First-principles data

When trigonal SrZn₂N₂ (No. 164) is calculated with DFT (r2SCAN), the magnetic moment is 0.00 μB/atom.

When tetragonal K₂Au (No. 140) is calculated with DFT (r2SCAN), the spectral extent of optical hyperbolicity is 0.09 eV and the average interband dielectric loss factor ε″ over the 800–2500 nm band is 8.5.

We ran DFT (r2SCAN) on a neutral vacancy on the Cu sublattice in orthorhombic FePtCu (No. 44) (27-atom supercell) and found that its electronic density of states near the Fermi level (within about 0.4 eV) is 0.503 states/eV per atom, its spin polarization near EF is -45.08 %, its M_tot per cell is 32.02 Bohr magnetons and its highest spin moment of any atom is 3.356 Bohr magnetons.

We ran DFT (r2SCAN) on monoclinic NaH₃Se₂O₆ (No. 14) and found that its principal component of the electric field gradient at the sodium site is 0.65 ×10²¹ V/m², its asymmetry parameter of the electric field gradient at Na is 0.23, its abs(CQ) for Na is 1.62 MHz, its frequency of the uppermost Na NQR line is 0.819 MHz, its principal component of the electric field gradient at the selenium site is -38.5 ×10²¹ V/m² and its asymmetry parameter of the electric field gradient at Se is 0.31.

When KNa2YSi6O15 (Imma) is calculated with DFT (r2SCAN), the largest phonon frequency in the Brillouin zone is 1179 cm⁻¹, the highest zone-center longitudinal optical phonon frequency is 1176 cm⁻¹, the ⟨ωph⟩ is 478 cm⁻¹, the Debye temperature from the mean phonon frequency is 918 K, the widest phononic band gap is 105 cm⁻¹ and the vibrational zero-point energy is 89.0 meV/atom.

We ran r2SCAN+rVV10+SOC on an atomically thin sheet of monoclinic In₂ZrSe₃ (No. 11) (1-layer slab) (remark: doubtful: it includes the strain energy of another functional's geometry) and found that its formation enthalpy is -0.89 eV per atom.

When monoclinic SrCd₂PbTeSe₃ (No. 6) is calculated with DFT (r2SCAN), the lowest zone-center optical phonon frequency (negative if imaginary) is 32.62 cm⁻¹.

We ran r2SCAN+U on triclinic Mn₂WO₅ (No. 2) and found that its ρ is 5.39 g/cc and its E_compound − E_competing phases is 56 meV/atom.

We ran DFT (r2SCAN) on MgV2Ir3 (P4/mmm) (remark: metallic, and in good metals electrons carry most of the heat) and found that its K/G is 1.85, its longitudinal wave speed cL is 5.19 km/s, its transverse sound velocity is 2.91 km/s, its mean acoustic wave velocity is 3.24 km/s, its Debye temperature (ΘD) is 398 K and its κL,min is 1.0 W m-1 K-1.

When orthorhombic SiC (No. 58) (at 3 gigapascals) is calculated with DFT (PBEsol), the lowest zone-center optical phonon frequency (negative if imaginary) is 186.7 cm⁻¹, the directionally averaged lattice thermal conductivity κL at room temperature is 300.9 W m-1 K-1 and the κl,avg (300 K, no isotope scattering) is 331.1 W m-1 K-1. As measured, SiC (hexagonal (listed as wurtzite), P63mc) at ambient pressure has a thermal conductivity of 4.9 W/(cm K).

We ran DFT (r2SCAN) on Ta8Mo (I4/mmm) and found that its spectral extent of optical hyperbolicity is 0.00 eV and its average interband dielectric loss factor ε″ over the 800–2500 nm band is 27.

When the (100) surface of BaMg2Pt (Cmcm) (ending in BaMg2Pt over BaMg2Pt) is calculated with DFT (r2SCAN), the specific surface energy is 0.78 J m⁻².

We ran r2SCAN+rVV10 on Ba3GeAs4 (Pnma) and found that its band center ε_4s − E_VBM of occupied As states is -9.80 eV, its As 4p electron count per atom (filled states) is 4.2 and its band center ε_4p − E_VBM of occupied As states is -1.73 eV.

When the (110) surface plane of AuCu3-type ScPd₃ (top layer 2 Pd, then ScPd and, on the other side, top layer ScPd, then 2 Pd) is calculated with DFT (r2SCAN), the γ_avg is 1.81 J m⁻² and the mean tensile surface stress averaged over in-plane directions is 0.9 N/m.

When the (110) surface of KNaGeO3 (Pna21) (ending in Na over KO) is calculated with DFT (r2SCAN), the vertical relaxation of surface sodium (negative towards the centre of the slab) is -0.23 angstrom.

When orthorhombic LuAlO₃ (No. 74) is calculated with DFT (r2SCAN), the atomic volume is 9.9 Å³ per atom.

We ran DFT (r2SCAN) on MnAgZn3 (Cmcm) and found that its highest spin moment in any atom-centred sphere is 3.92 Bohr magnetons.

When monoclinic Y₁₁Ga₂₀AlO₄₈ (No. 5) is calculated with r2SCANh, the magnetic moment is 0.00 μB/atom.

When Na2CdSTe (P3m1) (+2.25% shear strain between [1-100] and [0001]) is calculated with MACE-MPA-0 (machine-learned potential), the lowest zone-center optical phonon frequency (negative if imaginary) is 66.11 cm⁻¹.

When FeRhPt2 (P4/mmm) is calculated with DFT (r2SCAN), the Fe 3d projected DOS at the Fermi level (states/eV per Fe atom) is 0.31, the Rh 4d projected DOS at the Fermi level (states/eV per Rh atom) is 0.87 and the Pt 5d projected DOS at the Fermi level (states/eV per Pt atom) is 0.55.

When orthorhombic MgGa₂Al (No. 62) is calculated with DFT (r2SCAN), the principal component of the electric field gradient at the magnesium site is 0.35 ×10²¹ V/m², the asymmetry parameter of the electric field gradient at Mg is 0.49, the abs(CQ) for Mg is 1.66 MHz, the frequency of the uppermost Mg NQR line is 0.479 MHz, the principal component of the electric field gradient at the aluminum site is -1.37 ×10²¹ V/m² and the asymmetry parameter of the electric field gradient at Al is 0.99.

We ran DFT (r2SCAN) on tetragonal TiGeO₄ (No. 88) and found that its formation enthalpy is -2.46 eV per atom.

When hexagonal Mn₂AuN (No. 194) is calculated with DFT (r2SCAN), the atomic volume is 12.9 Å³ per atom.

When tetragonal Sc₅Mg₂Ag₂Zn (No. 127) is calculated with DFT (r2SCAN), the mean atoms-in-molecules (AIM) charge on Sc is 1.27 e, the mean atoms-in-molecules (AIM) charge on Mg is 0.56 e, the mean atoms-in-molecules (AIM) charge on Ag is -2.46 e and the mean atoms-in-molecules (AIM) charge on Zn is -2.55 e.

We ran PBE0 on the vacancy–Mg complex (V_Zn–Mg_Zn) in ZnO and found that its pairing energy (positive if bound) for Mg_Zn⁰ + V_Zn⁺ → (Mg_Zn-V_Zn)⁺ is 0.00 eV, its pairing energy (positive if bound) for Mg_Zn⁰ + V_Zn⁰ → (Mg_Zn-V_Zn)⁰ is -0.01 eV, its pairing energy (positive if bound) for Mg_Zn⁰ + V_Zn⁻ → (Mg_Zn-V_Zn)⁻ is -0.01 eV and its pairing energy (positive if bound) for Mg_Zn⁰ + V_Zn²⁻ → (Mg_Zn-V_Zn)²⁻ is 0.00 eV.

When rhombohedral PdSiF₆ (No. 148) (evaluated at temperature T = 600 K) is calculated with DFT (r2SCAN), the 50% thermal conductivity accumulation frequency is 45 cm⁻¹ and the 90% thermal conductivity accumulation frequency is 137 cm⁻¹.

When orthorhombic Al₅As₃S₃ (No. 25) is calculated with DFT (r2SCAN), the Fröhlich polaron constant α of conduction electrons is 0.532, the electron polaron binding energy is 25 meV, the polaron-renormalized electron effective mass is 0.41 m0, the αh is 0.664, the binding energy E_pol of a hole polaron is 32 meV and the h⁺ polaron eff. mass is 0.53 m0.

We ran r2SCAN+U on the Ca 2p3/2 level in perovskite CaMoO₃ and found that its binding energy relative to the valence band maximum is 347.53 eV.

When the Zn–Ga complex (Zn_Al–Ga_Al) in AlN is calculated with hybrid DFT (HSE06), the charge-state transition level (+/0) referenced to the VBM is 0.15 eV, the charge-state transition level (+/0) under the CBM is 5.45 eV, the charge-state transition level (0/−) referenced to the VBM is 0.92 eV and the charge-state transition level (0/−) under the CBM is 4.68 eV.

We ran DFT (r2SCAN) on NbFeCo (Imma) and found that its principal component of the electric field gradient at the cobalt site is -4.00 ×10²¹ V/m², its asymmetry parameter of the electric field gradient at Co is 0.94, its abs(CQ) for Co is 40.7 MHz and its frequency of the uppermost Co NQR line is 7.89 MHz.

We ran DFT (PBEsol) on rhombohedral ordered Cd₀.₂₅Hg₀.₇₅Se (No. 160) (at 0.5 gigapascals) and found that its lowest zone-center optical phonon frequency (negative if imaginary) is 18.89 cm⁻¹.

We ran r2SCAN+rVV10 on non-crystalline Hf₀.₆₇Mg₀.₃₃Ox (remark: a learned potential made the glass) and found that its cv (harmonic, 500 K) is 0.385 kJ/(kg K) and its cv (harmonic, 600 K) is 0.398 kJ/(kg K).